First-principles data

formula & symmetry & method & result \\
\hline
Pt2InBi & P-6m2 & r2SCAN meta-GGA & intrinsic resistivity at 300 K 11.7 μΩ·cm \\
(C2H4O2)2(Cl2) & P-1 & r2SCAN+D4 & E_f -0.63 eV per atom \\
MnNpF6 & Fm-3m & r2SCAN+U & density ρ 4.31 g/cm^3 \\
FeNaSe2 & C2/c & r2SCAN+rVV10 & effective mass of electrons 4.66 m_0 \\
NbVCP & R3m & DFT (PBEsol) & lowest zone-center optical phonon frequency (negative if imaginary) 218.1 1/cm \\
FeLiF4 & I4_1md & r2SCAN+U & density ρ 3.58 g/cm^3; formation energy ΔE_cp relative to the most competing phases -2 meV/atom \\
AlTiN2 & P-4m2 & DFT (PBE) & C13 145.8 GPa; C33 277.8 GPa; C44 97.90 GPa; ν_VRH 0.309; longitudinal acoustic velocity (polycrystalline average) 9.009 km s⁻¹; transverse acoustic velocity v_T in polycrystalline form 4.734 km s⁻¹ \\
InAg2Mg & Fm-3m & DFT (PBE) & shear elastic modulus 21 GPa; modulus of elasticity in tension 57 GPa \\